{"formula": "NaBO2", "sg": "C2/c", "case": "on the lattice of AgBO2", "xc": "HSE06+D3", "calculated smallest direct gap [eV]": 5.581}